crystal, space group, case, theory, remark, result
Rb2MgSnF6, Fm-3m, -, r2SCAN, -, minimum magnesium–fluorine bond distance d_min 2.00 Å; minimum tin–fluorine bond distance d_min 2.36 Å; minimum rubidium–fluorine bond distance d_min 3.09 Å
TmPaS4, P2/m, -, r2SCAN+rVV10, 4f levels left out, ΔE_hull 45 meV atom⁻¹; density 5.58 g/cc
niobia (Nb2O5), C2, -, r2SCAN, -, minimum niobium–oxygen bond distance d_min 1.87 Å
RbAgUSe3, Cmcm, -, r2SCAN+rVV10 and HSE06, -, maximum polar-mode LO frequency ωLO 202 cm⁻¹
magnesium dimolybdate (MgMo2O7), P21, electrons, r2SCAN with spin–orbit coupling, "The electrons are so heavy that they may hop rather than move in bands, which the calculation assumes", maximum PF/τ at room temperature 4.5 ×10¹⁰ W/(m K² s); maximum PF/τ at 600 K 4.5 ×10¹⁰ W/(m K² s); maximum PF/τ at 900 K 4.1 ×10¹⁰ W/(m K² s)
CaY2ScBi4, P2/m, -, r2SCAN+rVV10, -, barycentre of the filled part of the Bi 6p band referenced to the Fermi energy -1.64 eV
Er2ZnS4, Pnma, Ca_{Er} defect, "r2SCAN, against HSE06's band edges", 4f levels left out, "donor ionization energy 2.93 eV; acceptor level above the VBM 0.42 eV; min(ET − EV, EC − ET) for the deepest defect level 0.42 eV"
CoMnWO6, P-31c, evaluated at temperature T = 300 K, r2SCAN+U, -, phonon frequency at 50% of cumulative κ_lat (grain size 100 nm) 84 cm⁻¹; phonon frequency at 90% of cumulative κ_lat (grain size 100 nm) 294 cm⁻¹
C6H10O3, P32, -, r2SCAN+rVV10, -, average Bader volume of C 7.5 Å³; average Bader volume of H 6.3 Å³; average Bader volume of O 16.1 Å³
CaGa2S4, Cccm, -, r2SCAN, -, density 3.29 g/cc; decomposition energy (negative if stable) 18 meV atom⁻¹; cohesive energy 4.10 eV per atom
CaLaMg2, P4/mmm, -, r2SCAN, -, per-atom electron population of the occupied La(5d) states 3.0; barycentre of the filled part of the La 5d band referenced to the Fermi energy -1.06 eV; per-atom electron population of the occupied La(4f) states 0.1; barycentre of the filled part of the La 4f band referenced to the Fermi energy -0.58 eV
C6H4Br2O2S, Pc, (001)-plane biaxial strain: +2%, DD-r2SCANH, -, calculated VBM–CBM gap 5.65 eV